CsCoO2 (No. 122) by HSE06 -> volume 18 Å^3/atom
TiNbSi3Sb (No. 63) by r2SCAN -> crystal density 5.93 g cm⁻³, energy relative to competing phases 34 meV per atom, cohesive energy per atom 5.11 eV per atom, density of states at the Fermi energy 0.17 per eV per atom
iodine(III) fluoride (No. 62) by HSE06 -> computed band-gap energy 3.6 eV
Zr2TcAg (No. 123) by PBE -> volume 19 Å^3/atom
SrCu2GeAs (No. 107) by phonons alone in r2SCAN, at 300 K -> r2SCAN electron mean free path at room temperature 11.3 nm
CaSTe4 (No. 63) by PBEsol -> lowest optical phonon frequency at Γ (imaginary shown as negative) -45.13 cm-1
Tl2TeCl6 (No. 14) by DD-r2SCANH with spin-orbit coupling -> computed band-gap energy 3.8 eV
NaLi2NbO4 (No. 31) by the Bethe-Salpeter equation (on r2SCAN's bands) -> BSE binding energy of the lowest singlet exciton 2.363 eV, first bright exciton energy above S1 316 meV, energy of the first non-dark singlet exciton relative to the lowest singlet 0.000 meV, total oscillator strength per unit volume of the lowest-energy bright exciton 0.13 per nm³, lowest bright exciton oscillator strength for optimally polarised light 0.4 per nm³, ΔEST 337.6 meV